Crystal, Symmetry, Theory, Result
NbFeP, Pnma, HSE, unit cell volume (12 atoms) 148.0 Å³
Cu2CaGeS2Te2, Fmm2, GGA-PBEsol, unit-cell volume 752.4 Å³; number of atoms in the cell 32; volume per atom 23.51 Å³
PbCdSSe, P3m1, PET-OMat-S (machine-learned potential), volume of the unit cell (4 atoms) 116.8 Å³
hcp Ir, -, GGA-PBE, cell volume V (2 atoms) 29.12 Å³
NaInO2, #166, r²SCAN, "unit-cell volume (hexagonal axes, 12 atoms) 148.4 Å³; volume per atom 12.37 Å³"
GeSi7, #156, GFN1-xTB (tight binding), conventional cell volume 178.2 Å³; number of formula units Z 1
ScPb2TaO6, Amm2, MS1, unit-cell volume (20 atoms) 282.5 Å³; volume per atom 14.12 Å³
CuAgBi2O4, #12, PBEsol0, unit-cell volume 273.5 Å³; number of atoms in the cell 16
Ti9Au2Si2C4N2, #166, r²SCAN, "volume of the conventional unit cell (hexagonal axes, 57 atoms) 700.5 Å³; volume per atom 12.29 Å³"
Fe5Co4Si3, #44, r²SCAN, conventional cell volume (Z = 2) 259.4 Å³
Zr3Te2, #139, r2SCAN+D4, volume of the unit cell (Z = 2) 260.0 Å³; volume per atom 26.00 Å³
InO, I4/mmm, r2SCAN+rVV10, conventional cell volume 144.2 Å³; number of atoms in the cell 8